Computed values

[r²SCAN+rVV10] monoclinic YSb3Se6 in P2_1/m, no spin: density = 5.40 g/cm³, cohesive energy = 3.63 eV/atom
[DFT (r2SCAN)] orthorhombic Y5Sc2S8 in Immm: density = 4.07 g/cm³, energy above competing phases = 10 meV/atom, cohesive energy = 5.78 eV/atom, states at Fermi level = 0.37 per eV per atom